Calculated properties

Formula	Space group	Method	Energy relative to wurtzite [meV atom⁻¹]
zinc-blende cadmium(II) selenide	No. 216	r2SCAN meta-GGA	0.11
zinc-blende ZnTe	-	optB86b-vdW	-7.07
zinc-blende cadmium(II) sulfide	No. 216	MACE-MPA-0+D3(BJ) (machine-learned potential)	3.78
beryllia	No. 225	PET-OMAD-S (machine-learned potential)	427.0